DFT results

We ran r2SCAN+SOC on MgAu$_2$ZnAl (P3m1) and found that its cell volume (Z = 1) is 89.30 Å³. We ran GFN1-xTB (tight binding) on wurtzite InP (P6$_3$mc) and found that its cell volume (Z = 2) is 106.8 Å³ and its volume per atom is 26.70 Å³. When ordered TaAs$_{0.5}$P$_{0.5}$ (Imm2) is calculated with SevenNet-l3i5 (machine-learned potential), the cell volume is 135.1 Å³ and the number of atoms in the cell is 8. When TlCu$_4$Ga$_3$Cl$_{16}$ (Cc) is calculated with r2SCAN, the cell volume is 2484 Å³ and the number of atoms in the cell is 96.